Computed values

Formula	Space group	Method	Result
Hf4SiC2P	No. 187	r2SCAN meta-GGA	bulk resistivity times mean free path along the axis where the product is largest 45.8 ×10⁻¹⁶ Ω m²
V3Ni2Ir3	No. 71	r2SCAN meta-GGA	bulk resistivity times mean free path along the axis where the product is largest 32.3 ×10⁻¹⁶ Ω m²
NiPd8Ag2	No. 12	r2SCAN meta-GGA	bulk resistivity times mean free path along the axis where the product is largest 14.0 ×10⁻¹⁶ Ω m²; spin polarization of the current 48 %
La4Mg3Ni	P4/mmm	r2SCAN meta-GGA	bulk resistivity times mean free path along the axis where the product is largest 34.3 ×10⁻¹⁶ Ω m²